Computed values

Crystal	Space group	System	Theory	Remark	Result
Na4Sm3BiSe8	R-3m	-	DFT-HSE06	4f levels left out	calculated electronic band gap E_g with SOC included 2.55 eV
orthorhombic BiAlO3	P212121, No. 19	spin polarization neglected	DFT-r2SCAN	-	enthalpy of formation -2.27 eV per atom
rhombohedral NdCoH6	R-3m, No. 166	-	DFT-r2SCAN	4f levels left out	energy above the convex hull 0.0 meV/atom; calculated density 5.43 g/cm3
orthorhombic Co2NiAl9	Immm, No. 71	-	DFT-r2SCAN	-	occupation n_3d per Co atom 8.1; E_F-referenced center of mass of the occupied Co 3d partial DOS -2.02 eV; occupation n_3d per Ni atom 8.9; E_F-referenced center of mass of the occupied Ni 3d partial DOS -3.03 eV; occupation n_3p per Al atom 2.2; E_F-referenced center of mass of the occupied Al 3p partial DOS -4.25 eV
monoclinic Sc2BiSbSe6	Cm, No. 8	+3% [001]/[010] shear strain	rVV10	-	m_e* 0.41 m_0
CdHCl3	P21/m	-	r2SCAN+rVV10 shifted to the HSE06 gap	-	refractive index at 589 nm in a direction 27° from the a axis 1.75; index of refraction along b at a wavelength of 589 nm 1.79; principal index of refraction at λ = 589 nm with vibration direction 33° from c 1.88
tetragonal LaYGe	I4/mmm, No. 139	-	DFT-r2SCAN	-	worst-axis resistivity scaling figure of merit ρ_0 × λ 116 ×10⁻¹⁶ Ω m²; degree of transport spin polarisation 46 %
trigonal ordered Sc0.5In0.25Ga0.25N	P3m1, No. 156	-0.8% strain applied along the [0001] axis	DFT-HSE06	-	calculated band gap E_g 2.48 eV
orthorhombic ytterbium thioaluminate (YbAl2S4)	Cccm, No. 66	-	DFT-r2SCAN	-	Yb RMS displacement per axis at 298 K 0.114 Å; Al RMS displacement per axis at 298 K 0.094 Å; S RMS displacement per axis at 298 K 0.097 Å
hexagonal Sc3Hf3FeAs2	P-62m, No. 189	-	r2SCAN + SOC	-	orbital moment μ_L of Sc for spins parallel to the c axis -0.005 μ_B; orbital moment μ_L of Hf for spins parallel to the c axis -0.003 μ_B; m_orb(Hf) for M ∥ a -0.007 μ_B
Ag2Se2O7	P-1	-	DFT-r2SCAN	-	first-neighbor distance r(Se–O) 1.62 Å; first-neighbor distance r(Ag–O) 2.37 Å
rhombohedral hafnium(IV) selenide (HfSe2)	R-3m, No. 166	-	r2SCAN + SOC	-	valence-band split-off energy 0.53 eV; valence-band spin splitting 0.00 meV; linear spin-splitting coefficient for holes 0.00 eV Å; energy separation of the spin-split conduction bands 0.00 meV; CB spin-splitting coefficient α 0.00 eV Å
tetragonal Zr9In2Sn	P4/mmm, No. 123	-	DFT-r2SCAN	-	plasma energy 3.32 eV; Fermi-surface rms average of v_F 3.91 ×10⁵ m/s; ρλ 18.2 ×10⁻¹⁶ Ω m²; smallest intraband plasma frequency 3.20 eV; largest principal plasma frequency 3.38 eV; resistivity–mean free path product along the best axis 17.4 ×10⁻¹⁶ Ω m²
rhombohedral SrNi2RuGa4	R-3m, No. 166	-	DFT-r2SCAN	-	optical reflectivity R at 450 nm 42 %; optical reflectivity R at 550 nm 50 %; optical reflectivity R at 633 nm 58 %; optical reflectivity R at 650 nm 59 %
orthorhombic Zn2GaO2N	Cmc21, No. 36	-	r2SCAN shifted to the HSE06 gap	-	calculated E_onset − E_g 0.03 eV; direct absorption onset at α = 10 μm⁻¹ 3.45 eV; α_direct at λ = 589 nm 0.00 per μm; photovoltaic efficiency limit of a 0.5 μm film from direct optical transitions 9.3 %
Fm-3m TiN(100) on F-43m LiZnN(100)	-	-	r2SCAN+rVV10 with HSE06 band edges	this method failed a lab check: a barrier's change between two metals on one substrate	Schottky barrier height for electrons 0.416 eV; Schottky barrier height for holes 1.48 eV